## AlZrHf2N (space group Cmcm)
the bands' velocities (r2SCAN, with PBEsol's spin-orbit correction) results
plasma energy in r2SCAN, with any correction for spin-orbit coupling: 3.83 eV

## Hf3MgB8 (space group P6/mmm), spin-orbit: if heavy
the bands' velocities (r2SCAN, with PBEsol's spin-orbit correction) results
plasma energy in r2SCAN, with any correction for spin-orbit coupling: 4.01 eV